Simulation summary

tetragonal Ti5Mn4Sn (P4/mmm, tetragonal) | r2SCAN | cell volume V (10 atoms): 157.2 Å³
rhombohedral Sn11TeS24 (R-3, rhombohedral) | HSE06+D3 | conventional cell volume (hexagonal axes, 108 atoms): 2365 Å³